DFT results

[r2SCAN+U] BaMnO8Se2 (R-3, No. 148): site moments (Mn) = 4.30 μB
[PBEsol] Al5AsP2Sb2 (R3m, No. 160): volume = 24.2 Å³/atom
[HISS] C10H10Cl4N2Pt (C2/m): calculated smallest direct gap = 2.588 eV
[r2SCAN] LaMnOTe2 (C2/m, No. 12): mean on site force constant (La) = 128 N/m, mean on site force constant (Mn) = 89 N/m, mean on site force constant (O) = 101 N/m, mean on site force constant (Te) = 76 N/m
[r2SCAN] Na3Se6V2Zr (C2/m, No. 12): distance to the next valence band of its spin = 0.00 eV
[r2SCAN+rVV10] BiS2 (001) surface (C2/m, No. 12), outermost layer S, subsurface S and Bi, from the bulk band edges: surface ionization energy = 5.92 eV
[r2SCAN+U] Fe3H6O14S2Tl (R-3m, No. 166): energy above hull = 0.0 meV/atom, density = 4.00 g/cm³, formation energy with spin-orbit coupling = -1.452 eV/atom
[r2SCAN+U+rVV10] RbHgMnCl5 (C2/c): distance to the next valence band of its spin = 0.07 eV
[r2SCAN] NTi6 (P-31m, No. 162): energy of formation = -0.60 eV/atom
[r2SCAN+rVV10] AgSnTe2 (R-3m, No. 166): bulk modulus = 60 GPa
[WC] HfPdRh2 (P4/mmm, No. 123): energy of formation = -0.76 eV/atom
[r2SCAN] Ag2RuZn5 (I4/mmm, No. 139): nearest neighbours (Ru–Zn) = 2.64 Å, nearest neighbours (Zn–Zn) = 2.64 Å, nearest neighbours (Ag–Zn) = 2.71 Å